GFN1-xTB (tight binding) gives zinc-blende AlP (F-43m) a cell volume (Z = 4) of 172.1 Å³. r2SCAN+rVV10 gives Tl2HgPuCl6 (#146) a cell volume (hexagonal axes) of 1044 Å³ and a number of atoms in the cell of 30. HSE06 gives BaHfSb2O8 (#164) a cell volume (Z = 1) of 215.3 Å³ and a volume per atom of 17.94 Å³. PBEsol predicts that Na2MgCl4 (#55) has a cell volume of 306.6 Å³ and a number of formula units Z of 2. PBE gives AlGa5As4Sb2 (P1) a cell volume of 307.8 Å³ and a number of formula units Z of 1. OFR2 predicts that Ir2Pt (#164) has a cell volume of 43.41 Å³, a number of atoms in the cell of 3 and a volume per atom of 14.47 Å³. r2SCAN+rVV10 predicts that (CO2)(TeF6) (#10) has a cell volume (Z = 1) of 138.5 Å³. PBEsol gives YScNi4Ga2 (#187) a cell volume (Z = 1) of 119.4 Å³ and a volume per atom of 14.92 Å³. r2SCAN gives ScGaS2 (#166) a cell volume (hexagonal axes, Z = 3) of 251.9 Å³. PBEsol predicts that Na4ZnCdS4 (I222) has a cell volume of 442.3 Å³ and a number of atoms in the cell of 20. r2SCAN predicts that MoFeP (#189) has a cell volume of 109.9 Å³, a number of atoms in the cell of 9 and a volume per atom of 12.21 Å³. r2SCAN gives RaRhCuH6 (#149) a cell volume (Z = 1) of 108.3 Å³. r2SCAN gives Zr2CoNiIr2Al2 (#115) a cell volume of 121.0 Å³, a number of formula units Z of 1 and a volume per atom of 15.13 Å³. PBE+D3(BJ) predicts that sodium indate (#166) has a cell volume (hexagonal axes, Z = 3) of 188.9 Å³. r2SCAN predicts that Ca3CdTa4O14 (#166) has a cell volume (hexagonal axes) of 850.1 Å³ and a number of formula units Z of 3. PBE predicts that Hf2Ta3WC6 (Cm) has a cell volume of 275.2 Å³ and a number of atoms in the cell of 24.